formula & symmetry & experimental value & theory & result \\
\hline
rhombohedral barium hexafluorohafnate & R-3m, No. 166 & - & r²SCAN & shear modulus 24.6 GPa; Young's modulus 64.3 GPa; Poisson ratio 0.31; density 5.78 g/cm³; hydrostatic bulk modulus 55.9 GPa; universal anisotropy index 0.79 \\
fluorite thorium dioxide & - & shear modulus 96.9 GPa (fluorite, 298 K, extrapolated to zero porosity), Young's modulus 240 GPa (cubic), Poisson's ratio 0.28 (303 K, density 9700 kg/m3), density 9.9 g/cm³, bulk modulus 196 GPa (fluorite, 298 K) & r²SCAN & shear modulus 93.9 GPa; Young's modulus 244 GPa; Poisson ratio 0.30; density 9.98 g/cm³; hydrostatic bulk modulus 200 GPa; universal anisotropy index 0.35 \\
monoclinic La2NSeF & C2/m, No. 12 & - & r²SCAN & shear modulus 30.3 GPa; Young's modulus 78.3 GPa; Poisson ratio 0.29; density 5.85 g/cm³; hydrostatic bulk modulus 59.7 GPa; universal anisotropy index 1.5 \\
cubic MnGa3As4 & P-43m, No. 215 & - & r²SCAN & shear modulus 20 GPa; Young's modulus 54 GPa \\
monoclinic CoNi2RhIr & P2_1/m, No. 11 & - & r²SCAN & shear modulus 114 GPa; Young's modulus 295 GPa; Poisson ratio 0.30; density 12.8 g/cm³; hydrostatic bulk modulus 240 GPa; universal anisotropy index 1.0 \\
orthorhombic MnGaB & Cmmm, No. 65 & - & r²SCAN & shear modulus 92.4 GPa; Young's modulus 222 GPa; Poisson ratio 0.20; density 6.43 g/cm³; hydrostatic bulk modulus 122 GPa; universal anisotropy index 0.28 \\
tetragonal MgTiCo2 & P4/mmm, No. 123 & - & r²SCAN & shear modulus 76.3 GPa; Young's modulus 185 GPa; Poisson ratio 0.21; density 5.82 g/cm³; hydrostatic bulk modulus 106 GPa; universal anisotropy index 0.12 \\
AgAu5Ga & P4/mmm & - & r²SCAN & shear modulus 19.4 GPa; Young's modulus 55.3 GPa; Poisson ratio 0.43; density 15.3 g/cm³; hydrostatic bulk modulus 127 GPa; universal anisotropy index 1.4 \\
triclinic C30H22Br8Cd2N4O12 & P-1, No. 2 & - & r2SCAN+rVV10 & shear modulus 7.3 GPa; Young's modulus 19.6 GPa; Poisson ratio 0.34; density 2.63 g/cm³; hydrostatic bulk modulus 17.0 GPa; universal anisotropy index 5.2 \\
Ge2AsTe6 & C2/c & - & r2SCAN+rVV10 & shear modulus 13.9 GPa; Young's modulus 37.0 GPa; Poisson ratio 0.33; density 6.40 g/cm³; hydrostatic bulk modulus 34.8 GPa; universal anisotropy index 1.6 \\
orthorhombic Ca2SnSe4 & Cmmm, No. 65 & - & r2SCAN+rVV10 & shear modulus 26 GPa; Young's modulus 63 GPa \\
NiCu4Au & C2/m & - & r²SCAN & shear modulus 50.4 GPa; Young's modulus 138 GPa; Poisson ratio 0.37; density 11.5 g/cm³; hydrostatic bulk modulus 170 GPa; universal anisotropy index 1.6 \\
orthorhombic BaCuInSn2 & Imm2, No. 44 & - & r²SCAN & shear modulus 27.3 GPa; Young's modulus 69.6 GPa; Poisson ratio 0.28; density 6.89 g/cm³; hydrostatic bulk modulus 51.7 GPa; universal anisotropy index 0.28 \\
tetragonal Sc5InSi2 & I4/mcm, No. 140 & - & r²SCAN & shear modulus 53.7 GPa; Young's modulus 131 GPa; Poisson ratio 0.22; density 3.90 g/cm³; hydrostatic bulk modulus 78.6 GPa; universal anisotropy index 0.32 \\
monoclinic Ir3PdSi4 & Pm, No. 6 & - & r²SCAN & shear modulus 102 GPa; Young's modulus 263 GPa; Poisson ratio 0.29; density 11.5 g/cm³; hydrostatic bulk modulus 207 GPa; universal anisotropy index 0.50 \\
tetragonal WPt12Al3 & P4/mmm, No. 123 & - & r²SCAN & shear modulus 97.4 GPa; Young's modulus 259 GPa; Poisson ratio 0.33; density 18.1 g/cm³; hydrostatic bulk modulus 251 GPa; universal anisotropy index 0.21 \\
Gd2Mo3O12 & P-421m & - & r²SCAN & shear modulus 31 GPa; Young's modulus 79 GPa \\
Y2Mo3O12 & Pba2 & - & r2SCAN+U & shear modulus 32 GPa; Young's modulus 78 GPa \\
orthorhombic YPtGe2 & Cmcm, No. 63 & - & r²SCAN & shear modulus 32.6 GPa; Young's modulus 89.3 GPa; Poisson ratio 0.37; density 9.10 g/cm³; hydrostatic bulk modulus 110 GPa; universal anisotropy index 0.81 \\
Pt2InSb & P-6m2 & - & r²SCAN & shear modulus 46.1 GPa; Young's modulus 125 GPa; Poisson ratio 0.35; density 12.8 g/cm³; hydrostatic bulk modulus 140 GPa; universal anisotropy index 1.5 \\
orthorhombic MgAg6Zn5 & Immm, No. 71 & - & r²SCAN & shear modulus 27.6 GPa; Young's modulus 75.7 GPa; Poisson ratio 0.37; density 8.72 g/cm³; hydrostatic bulk modulus 99.3 GPa; universal anisotropy index 8.9 \\
orthorhombic Pt2Cu & Pnma, No. 62 & - & r²SCAN & shear modulus 77 GPa; Young's modulus 207 GPa \\
monoclinic ZrNbTe3 & C2/m, No. 12 & - & r2SCAN+rVV10 & shear modulus 51.9 GPa; Young's modulus 128 GPa; Poisson ratio 0.23; density 7.58 g/cm³; hydrostatic bulk modulus 79.8 GPa; universal anisotropy index 0.12 \\
monoclinic Sc2Hf & C2/m, No. 12 & - & r²SCAN & shear modulus 46.3 GPa; Young's modulus 114 GPa; Poisson ratio 0.23; density 6.25 g/cm³; hydrostatic bulk modulus 70.9 GPa; universal anisotropy index 0.02 \\